Q: What does DFT (r2SCAN) give for BaAgGe (space group Pmma)?
A: The real relative permittivity (n² − k²) at 633 nm is 6.6 and the imaginary permittivity ε″ at 633 nm is 10.

Q: What does DFT (r2SCAN) give for Rh₅BeGa₄ (space group P4/mmm)?
A: The real relative permittivity (n² − k²) at 633 nm is 3.9 and the imaginary permittivity ε″ at 633 nm is 17.

Q: What does DFT (r2SCAN) give for Mg₂ZnGa (space group P2₁/m)?
A: The real relative permittivity (n² − k²) at 633 nm is -15 and the imaginary permittivity ε″ at 633 nm is 47.

Task: estimate the DFT (r2SCAN) result for Ru₃Ge₇ (space group Im3̄m).
Answer: real relative permittivity (n² − k²) at 633 nm 6.8 and imaginary permittivity ε″ at 633 nm 10

Q: What does DFT (r2SCAN) give for Y2Ir4ZnSn3 (space group P-4m2)?
A: The real relative permittivity (n² − k²) at 633 nm is 0.95 and the imaginary permittivity ε″ at 633 nm is 18.

Task: estimate the DFT (r2SCAN) result for LaPtZnAl2 (space group P4/nmm).
Answer: real relative permittivity (n² − k²) at 633 nm -5.4 and imaginary permittivity ε″ at 633 nm 15

Task: estimate the DFT (r2SCAN) result for Hf₄PN₃ (space group P6₃/mmc).
Answer: real relative permittivity (n² − k²) at 633 nm -14 and imaginary permittivity ε″ at 633 nm 31

Task: estimate the DFT (r2SCAN) result for SrNiIrB2 (space group I-4m2).
Answer: real relative permittivity (n² − k²) at 633 nm 1.6 and imaginary permittivity ε″ at 633 nm 15

Task: estimate the DFT (r2SCAN) result for Eu₃Rh₄Al₁₂ (space group P6₃/mmc).
Answer: real relative permittivity (n² − k²) at 633 nm 6.6 and imaginary permittivity ε″ at 633 nm 16

Task: estimate the DFT (r2SCAN) result for CaMo₁₃P₉ (space group P6̄m2).
Answer: real relative permittivity (n² − k²) at 633 nm 3.5 and imaginary permittivity ε″ at 633 nm 22

Q: What does DFT (r2SCAN) give for TbZn₁₂ (space group I4/mmm)?
A: The real relative permittivity (n² − k²) at 633 nm is 4.1 and the imaginary permittivity ε″ at 633 nm is 34.

Task: estimate the DFT (r2SCAN) result for Rh₂Bi₃ (space group R3̄c).
Answer: real relative permittivity (n² − k²) at 633 nm -2.2 and imaginary permittivity ε″ at 633 nm 21

Task: estimate the DFT (r2SCAN) result for NiCu₅ (space group Cm).
Answer: real relative permittivity (n² − k²) at 633 nm -13 and imaginary permittivity ε″ at 633 nm 16

Q: What does DFT (r2SCAN) give for BaCa₃Pd₈ (space group P3m1)?
A: The real relative permittivity (n² − k²) at 633 nm is 2.2 and the imaginary permittivity ε″ at 633 nm is 19.

Task: estimate the DFT (r2SCAN) result for Sr₃Au₃Al₂ (space group Cmcm).
Answer: real relative permittivity (n² − k²) at 633 nm -8.3 and imaginary permittivity ε″ at 633 nm 15

Task: estimate the DFT (r2SCAN) result for AgZn₇ (space group Fm3̄m).
Answer: real relative permittivity (n² − k²) at 633 nm -36 and imaginary permittivity ε″ at 633 nm 12